Crystal; Space group; Theory; Result
PdCoCrSrP3; P21/m; DFT-r2SCAN; "cell volume V (14 atoms) 231.6 Å³; volume per atom 16.54 Å³"
LiMnCuGe; F-43m; DFT-r2SCAN; "volume of the unit cell 214.7 Å³; number of atoms in the cell 16"
MgZnS2; Pmc21; DFT-r2SCAN; "unit cell volume 168.5 Å³; number of formula units Z 2"
aragonite (calcium carbonate); -; DFT-r2SCAN; "unit cell volume 224.2 Å³; number of formula units Z 4"